When NaHg (space group Cmcm) is calculated with DFT-r2SCAN, the mean Bader basin volume (Na) is 10.4 Å³ and the mean Bader basin volume (Hg) is 39.8 Å³. We ran DFT-r2SCAN on tetragonal Zr₂Co₂Ag (space group P4/mbm) and found that its mean Bader basin volume (Zr) is 14.3 Å³, its mean Bader basin volume (Co) is 16.8 Å³ and its mean Bader basin volume (Ag) is 21.4 Å³. When AgCu(SO4)2 (space group R-3) is calculated with r²SCAN+U, the mean Bader basin volume (Ag) is 18.9 Å³, the mean Bader basin volume (Cu) is 7.7 Å³, the mean Bader basin volume (S) is 3.4 Å³ and the mean Bader basin volume (O) is 12.9 Å³. We ran DFT-r2SCAN on orthorhombic Nb₂MnIr₅ (space group Amm2) and found that its mean Bader basin volume (Nb) is 11.6 Å³, its mean Bader basin volume (Mn) is 10.2 Å³ and its mean Bader basin volume (Ir) is 17.0 Å³. When monoclinic PdCu₂Ga₂ (space group C2/m) is calculated with DFT-r2SCAN, the mean Bader basin volume (Pd) is 17.0 Å³, the mean Bader basin volume (Cu) is 12.1 Å³ and the mean Bader basin volume (Ga) is 13.0 Å³. When orthorhombic NiAuGa (space group Cmcm) is calculated with DFT-r2SCAN, the mean Bader basin volume (Ni) is 11.5 Å³, the mean Bader basin volume (Au) is 19.7 Å³ and the mean Bader basin volume (Ga) is 12.4 Å³. We ran DFT-r2SCAN on tetragonal Ti₅FeZn₄ (space group P4/mmm) and found that its mean Bader basin volume (Ti) is 11.6 Å³, its mean Bader basin volume (Fe) is 17.1 Å³ and its mean Bader basin volume (Zn) is 18.8 Å³. When tetragonal Mo₂AlB₂ (space group P4/mbm) is calculated with DFT-r2SCAN, the mean Bader basin volume (Mo) is 14.5 Å³, the mean Bader basin volume (Al) is 4.6 Å³ and the mean Bader basin volume (B) is 10.3 Å³. We ran DFT-r2SCAN on orthorhombic Sc₃Ir (space group Immm) and found that its mean Bader basin volume (Sc) is 15.3 Å³ and its mean Bader basin volume (Ir) is 35.3 Å³. When hexagonal TiAuSn (space group P6₃mc) is calculated with DFT-r2SCAN, the mean Bader basin volume (Ti) is 12.9 Å³, the mean Bader basin volume (Au) is 24.8 Å³ and the mean Bader basin volume (Sn) is 21.3 Å³. We ran r²SCAN+rVV10 on CsCuScCl5 (space group C2/c) and found that its mean Bader basin volume (Cs) is 36.3 Å³, its mean Bader basin volume (Cu) is 15.3 Å³, its mean Bader basin volume (Sc) is 9.8 Å³ and its mean Bader basin volume (Cl) is 31.1 Å³. We ran r²SCAN+rVV10 on Ca8Bi5As (space group I-4) and found that its mean Bader basin volume (Ca) is 15.6 Å³, its mean Bader basin volume (Bi) is 51.5 Å³ and its mean Bader basin volume (As) is 43.7 Å³. When monoclinic Sc₆P₂OS₃ (space group C2/m) is calculated with DFT-r2SCAN, the mean Bader basin volume (Sc) is 10.6 Å³, the mean Bader basin volume (P) is 25.7 Å³, the mean Bader basin volume (O) is 14.8 Å³ and the mean Bader basin volume (S) is 24.8 Å³. We ran DFT-r2SCAN on hexagonal Er₈CoGa₃ (space group P6₃mc) and found that its mean Bader basin volume (Er) is 19.5 Å³, its mean Bader basin volume (Co) is 29.4 Å³ and its mean Bader basin volume (Ga) is 33.8 Å³. When tetragonal TiNi₂Pt₉ (space group P4/mmm) is calculated with DFT-r2SCAN, the mean Bader basin volume (Ti) is 8.6 Å³, the mean Bader basin volume (Ni) is 10.1 Å³ and the mean Bader basin volume (Pt) is 16.2 Å³. When monoclinic Cs₄Tc₆S₁₃ (space group C2/c) is calculated with r²SCAN+rVV10, the mean Bader basin volume (Cs) is 35.9 Å³, the mean Bader basin volume (Tc) is 12.6 Å³ and the mean Bader basin volume (S) is 26.8 Å³.